DFT results

Task: estimate the r²SCAN result for SrMgCuGa2 [Imm2].
Answer: Sr-4d N(EF) per eV per Sr atom 0.62, Cu-3d N(EF) per eV per Cu atom 0.093, Ga-4s N(EF) per eV per Ga atom 0.039 and Ga-4p N(EF) per eV per Ga atom 0.54

Q: What does r²SCAN give for TiFe2Pt9 [P4/mmm]?
A: The Ti-3d N(EF) per eV per Ti atom is 0.23, the Fe-3d N(EF) per eV per Fe atom is 0.32 and the Pt-5d N(EF) per eV per Pt atom is 0.66.

Task: estimate the r²SCAN result for Y11Mg9Ni4 [Cmmm].
Answer: Y-4d N(EF) per eV per Y atom 1.32 and Ni-3d N(EF) per eV per Ni atom 0.28

Q: What does r²SCAN give for Na2CaLuF8 [I-4m2]?
A: The Ca-3d N(EF) per eV per Ca atom is 0.015, the Lu-5d N(EF) per eV per Lu atom is 0.007, the Lu-4f N(EF) per eV per Lu atom is 0.70 and the F-2p N(EF) per eV per F atom is 0.72.

Task: estimate the r²SCAN result for Cu3Ag [Cmmm].
Answer: Cu-3d N(EF) per eV per Cu atom 0.092 and Ag-4d N(EF) per eV per Ag atom 0.051

Task: estimate the r²SCAN result for Ta2NbRuPt2 [Pmma].
Answer: Ta-5d N(EF) per eV per Ta atom 0.81, Nb-4d N(EF) per eV per Nb atom 0.80, Ru-4d N(EF) per eV per Ru atom 0.58 and Pt-5d N(EF) per eV per Pt atom 0.26

Task: estimate the r²SCAN result for ordered Hf2BiSb0.5P0.5 [P-3m1].
Answer: Hf-5d N(EF) per eV per Hf atom 0.44, Bi-6s N(EF) per eV per Bi atom 0.005, Bi-6p N(EF) per eV per Bi atom 0.059, Sb-5s N(EF) per eV per Sb atom 0.001, Sb-5p N(EF) per eV per Sb atom 0.036 and P-3p N(EF) per eV per P atom 0.024

Q: What does r²SCAN give for Ba2GeSi [P21/m]?
A: The Ba-5d N(EF) per eV per Ba atom is 0.29, the Ge-4s N(EF) per eV per Ge atom is 0.018, the Ge-4p N(EF) per eV per Ge atom is 0.094 and the Si-3p N(EF) per eV per Si atom is 0.094.